Calculated properties

r2SCAN run on Sn8Pt3Pd in Pm-3m, no. 221 finished: mass density = 9.945 g/cm^3, average nearest-neighbour interatomic distance = 2.812 Å, lattice parameter along the a axis = 6.495 Å, average distance d_avg from Pt to the 8 nearest atoms = 2.813 Å, average distance d_avg from Pd to the 8 nearest atoms = 2.811 Å
r2SCAN run on Ni3PdRu2GeSi2 in Ama2, no. 40 finished: mass density = 9.153 g/cm^3, average nearest-neighbour interatomic distance = 2.334 Å, lattice parameter along the a axis = 7.440 Å, cell parameter along the b axis = 10.11 Å, cell length c = 5.921 Å